When Rb2CuCr4O14·2H2O in P-1 is calculated with r2SCAN shifted to the HSE06 gap, the energy at which direct absorption first reaches 1 per micrometre is 3.91 eV, the calculated absorption edge offset above E$_g$ is 0.19 eV, the energy at which direct absorption first reaches 10 per micrometre is 4.79 eV, the 589 nm absorption coefficient due to k-conserving transitions is 0.00 per μm and the ideal solar cell efficiency for a 0.5 μm thick absorber with direct absorption only is 0.1 %.

We ran r2SCAN+rVV10 shifted to the HSE06 gap on C18H18SiSn in P-1 and found that its energy at which direct absorption first reaches 1 per micrometre is 5.03 eV, its calculated absorption edge offset above E$_g$ is 0.03 eV, its energy at which direct absorption first reaches 10 per micrometre is 5.20 eV, its 589 nm absorption coefficient due to k-conserving transitions is 0.00 per μm and its ideal solar cell efficiency for a 0.5 μm thick absorber with direct absorption only is 0.0 %.

We ran r2SCAN+rVV10 shifted to the HSE06 gap on C$_4$HN$_5$ in P2$_1$/c, No. 14 and found that its energy at which direct absorption first reaches 1 per micrometre is 5.20 eV, its calculated absorption edge offset above E$_g$ is 0.10 eV, its energy at which direct absorption first reaches 10 per micrometre is 5.31 eV, its 589 nm absorption coefficient due to k-conserving transitions is 0.00 per μm and its ideal solar cell efficiency for a 0.5 μm thick absorber with direct absorption only is 0.0 %.

We ran r2SCAN+rVV10 shifted to the HSE06 gap on CsCaI$_2$Br in P4/mmm, No. 123 and found that its energy at which direct absorption first reaches 1 per micrometre is 5.24 eV, its calculated absorption edge offset above E$_g$ is 0.33 eV, its energy at which direct absorption first reaches 10 per micrometre is 5.61 eV, its 589 nm absorption coefficient due to k-conserving transitions is 0.00 per μm and its ideal solar cell efficiency for a 0.5 μm thick absorber with direct absorption only is 0.0 %.

We ran r2SCAN+rVV10 shifted to the HSE06 gap on BaCa$_2$PbCl$_8$ in P2/m, No. 10 and found that its energy at which direct absorption first reaches 1 per micrometre is 5.39 eV, its calculated absorption edge offset above E$_g$ is 0.07 eV, its energy at which direct absorption first reaches 10 per micrometre is 5.51 eV, its 589 nm absorption coefficient due to k-conserving transitions is 0.00 per μm and its ideal solar cell efficiency for a 0.5 μm thick absorber with direct absorption only is 0.0 %.

When KNa$_2$CuO$_2$ in I4mm, No. 107 is calculated with r2SCAN shifted to the HSE06 gap, the energy at which direct absorption first reaches 1 per micrometre is 4.00 eV, the calculated absorption edge offset above E$_g$ is 0.72 eV, the energy at which direct absorption first reaches 10 per micrometre is 4.49 eV, the 589 nm absorption coefficient due to k-conserving transitions is 0.00 per μm and the ideal solar cell efficiency for a 0.5 μm thick absorber with direct absorption only is 0.1 %.

When Rb$_2$KRhCl$_6$ in P$\bar{3}$m1, No. 164 is calculated with r2SCAN+rVV10 shifted to the HSE06 gap, the energy at which direct absorption first reaches 1 per micrometre is 3.77 eV, the calculated absorption edge offset above E$_g$ is 0.26 eV, the energy at which direct absorption first reaches 10 per micrometre is 4.86 eV, the 589 nm absorption coefficient due to k-conserving transitions is 0.00 per μm and the ideal solar cell efficiency for a 0.5 μm thick absorber with direct absorption only is 0.4 %.

When LiNd$_6$O$_4$(BO$_3$)$_3$F$_2$ in C2/c, No. 15 is calculated with r2SCAN shifted to the HSE06 gap (remark: 4f levels left out), the energy at which direct absorption first reaches 1 per micrometre is 6.37 eV, the calculated absorption edge offset above E$_g$ is 0.38 eV, the energy at which direct absorption first reaches 10 per micrometre is 6.81 eV, the 589 nm absorption coefficient due to k-conserving transitions is 0.00 per μm and the ideal solar cell efficiency for a 0.5 μm thick absorber with direct absorption only is 0.0 %.

We ran r2SCAN shifted to the HSE06 gap on TlCdF3 in R3c and found that its energy at which direct absorption first reaches 1 per micrometre is 5.26 eV, its calculated absorption edge offset above E$_g$ is 0.11 eV, its energy at which direct absorption first reaches 10 per micrometre is 5.35 eV, its 589 nm absorption coefficient due to k-conserving transitions is 0.00 per μm and its ideal solar cell efficiency for a 0.5 μm thick absorber with direct absorption only is 0.0 %.

We ran r2SCAN shifted to the HSE06 gap on CsGaHP3O10 in C2 and found that its energy at which direct absorption first reaches 1 per micrometre is 7.82 eV, its calculated absorption edge offset above E$_g$ is 0.95 eV, its energy at which direct absorption first reaches 10 per micrometre is 8.79 eV, its 589 nm absorption coefficient due to k-conserving transitions is 0.00 per μm and its ideal solar cell efficiency for a 0.5 μm thick absorber with direct absorption only is 0.0 %.

We ran r2SCAN+U shifted to the HSE06 gap on Ca$_2$MgFe(CO$_3$)$_4$ in P$\bar{1}$, No. 2 and found that its energy at which direct absorption first reaches 1 per micrometre is 5.85 eV, its calculated absorption edge offset above E$_g$ is 1.96 eV, its energy at which direct absorption first reaches 10 per micrometre is 6.50 eV, its 589 nm absorption coefficient due to k-conserving transitions is 0.00 per μm and its ideal solar cell efficiency for a 0.5 μm thick absorber with direct absorption only is 0.0 %.

When NiSb$_2$F$_8$·6H$_2$O in P2$_1$/c, No. 14 is calculated with r2SCAN+U+rVV10 shifted to the HSE06 gap, the energy at which direct absorption first reaches 1 per micrometre is 6.50 eV, the calculated absorption edge offset above E$_g$ is 0.18 eV, the energy at which direct absorption first reaches 10 per micrometre is 6.96 eV, the 589 nm absorption coefficient due to k-conserving transitions is 0.00 per μm and the ideal solar cell efficiency for a 0.5 μm thick absorber with direct absorption only is 0.0 %.